Q: What does r2SCAN meta-GGA give for the (10-13) facet of MnIr3Ga2 (space group P-3m1, #164)?
A: The surface energy σ is 2.03 J/m2.